L21 Ru2VGa was studied in DFT-PBE, where its unit cell volume (Z = 4) equals 217.9 Å³ and its volume per atom equals 13.62 Å³.

Mg2SO (Cmmm, no. 65) was studied in DFT (LDA), where its unit-cell volume equals 268.8 Å³ and its number of atoms in the cell equals 16.

NiPd3O6 (Pbam, no. 55) was studied in r2SCAN+U, where its unit cell volume equals 217.8 Å³ and its number of formula units Z equals 2.

hexagonal CsCdBr3 was studied in DFT-PBE, where its unit cell volume equals 376.5 Å³ and its number of atoms in the cell equals 10.

Within PET-OMat-S (machine-learned potential), CrFe2Ru (P4mm) (remark: not the ground state) is found to have a volume of the conventional unit cell of 48.93 Å³ and a number of formula units Z of 1.

NaFeAlH6 (P312, no. 149) was studied in DFT-r2SCAN, where its unit cell volume (9 atoms) equals 79.44 Å³ and its volume per atom equals 8.827 Å³.

La2Tl2I (P63/mmc) was studied in r2SCAN+rVV10, where its unit cell volume equals 326.2 Å³ and its number of formula units Z equals 2.

CsBa4Ge3 (I4/mcm) was studied in r2SCAN+rVV10, where its conventional cell volume (Z = 4) equals 1231 Å³.

Within DFT-r2SCAN, V2FePt8 (C2/m) is found to have a volume of the conventional unit cell of 323.6 Å³ and a number of formula units Z of 2.

Ba8Sr8Ca7GdMo8O47N (P1, no. 1) was studied in DFT-r2SCAN, where its unit cell volume (Z = 1) equals 1151 Å³.

MgSc2Ga (P4/mmm, no. 123) was studied in PET-OMat-S (machine-learned potential) (remark: doubtful: it relaxed to a cell whose proportions differ from the given one's by over 8%), where its unit cell volume (4 atoms) equals 82.30 Å³ and its volume per atom equals 20.58 Å³.

Cs3SO4H (P-43m, no. 215) was studied in DFT-HSE06, where its unit cell volume equals 217.0 Å³ and its number of formula units Z equals 1.

HgBeS2 (Cm) was studied in DFT-r2SCAN, where its unit cell volume (Z = 4) equals 309.1 Å³.

Within DFT-HSE06, Pt5Cd (C2/m, no. 12) is found to have a conventional cell volume of 188.1 Å³ and a number of formula units Z of 2.

cubic sodium tungsten bronze (NaWO3) was studied in MACE-MPA-0 (machine-learned potential), where its cell volume (5 atoms) equals 62.75 Å³ and its volume per atom equals 12.55 Å³.

Pd6Cu6InSn2 (C2/m, no. 12) was studied in DFT-r2SCAN, where its volume of the conventional unit cell equals 442.7 Å³, its number of atoms in the cell equals 30 and its volume per atom equals 14.76 Å³.

In4Al3GaN2As6 (Cm, no. 8) was studied in PET-OMat-S (machine-learned potential), where its volume of the conventional unit cell equals 718.4 Å³ and its number of formula units Z equals 2.

Within PET-MAD-S 1.6 (machine-learned potential), AgCuSn (I4/mmm, no. 139) is found to have a volume of the unit cell of 221.0 Å³ and a number of atoms in the cell of 12.

Cs2SrHgCl6 (Fm-3m) was studied in r2SCAN+rVV10, where its conventional cell volume (40 atoms) equals 1294 Å³.

ordered Zn0.5Cd0.5O (P4/mmm, no. 123) was studied in PET-OMAD-S (machine-learned potential), where its unit cell volume (4 atoms) equals 46.16 Å³ and its volume per atom equals 11.54 Å³.

Within DFT-PBEsol, ZrPtSi (P-62m) is found to have a volume of the unit cell (9 atoms) of 145.2 Å³.

RbZn4SbAs2 (P4mm, no. 99) was studied in DFT-r2SCAN, where its unit cell volume equals 191.4 Å³ and its number of atoms in the cell equals 8.

Within PET-MAD-S 1.6 (machine-learned potential), Hg6S2TeSe3 (P1, no. 1) is found to have a unit-cell volume (Z = 1) of 352.6 Å³.

Y8BiSc18N27 (P-3m1, no. 164) was studied in r2SCANh, where its cell volume (Z = 1) equals 673.4 Å³ and its volume per atom equals 12.47 Å³.

Within r2SCAN+rVV10, CdPbPo2 (P-421m, no. 113) is found to have a conventional cell volume (8 atoms) of 281.4 Å³ and a volume per atom of 35.18 Å³.

ordered Mg0.2Zn0.8S0.8Se0.2 (R3m, no. 160) was studied in DFT-PBEsol, where its unit-cell volume (hexagonal axes, 30 atoms) equals 621.9 Å³.

Cs3Cd2PbF9 (P-3m1) was studied in DFT-PBEsol, where its unit-cell volume equals 288.1 Å³, its number of formula units Z equals 1 and its volume per atom equals 19.21 Å³.

Ca2SrTi2O7 (I4/mmm, no. 139) was studied in DFT-r2SCAN, where its conventional cell volume equals 293.4 Å³ and its number of atoms in the cell equals 24.

Within HISS, Sb2AsTe (C2/m, no. 12) is found to have a volume of the conventional unit cell (Z = 8) of 867.8 Å³.

Within r2SCAN+rVV10, CuSeS (Pmn21, no. 31) is found to have a unit-cell volume (6 atoms) of 106.0 Å³ and a volume per atom of 17.67 Å³.

Within PET-OMat-S (machine-learned potential), BeIn2SiN4 (I-42m, no. 121) is found to have a volume of the unit cell of 191.0 Å³, a number of formula units Z of 2 and a volume per atom of 11.94 Å³.

Within DFT-PBEsol, CaY3In8 (R3m, no. 160) is found to have a unit cell volume (hexagonal axes, 36 atoms) of 889.2 Å³.